Calculations on AlZnAuCuSc₄ (R3̄m, no. 166) (2/2 SL) with r2SCAN yield a cell volume per atom of 18.7 Å^3/atom.

With r2SCAN, we obtain for interstitial Ag in amorphous ZrO2 (mean over sites) (remark: the same calculation in HSE06 failed its lab check; a learned potential made the glass) a trap level Et − Ev (2+/+) of 0.42 eV, a trap level Et − Ev (+/0) of 3.45 eV, a trap level Et − Ev (0/-) of 3.18 eV and a trap level Et − Ev (+/-) of 3.32 eV.

With r2SCAN, we obtain for PtFe₃ (R3̄m, no. 166) an optical absorption per unit volume of a small spherical particle in water between 400 and 700 nm of 16 μm²/μm³ and an optical absorption per unit volume of a small spherical particle in water between 700 and 1350 nm of 5.1 μm²/μm³.

Calculations on NbMg₂N₃ (C2/m, no. 12) with HSEsol yield a ΔEf of -1.19 eV/atom.